crystal; symmetry; method; Fermi-level density of states [per eV per atom]
In₁₂NTi₂; P3̄m1, #164; r2SCAN+rVV10; 0.49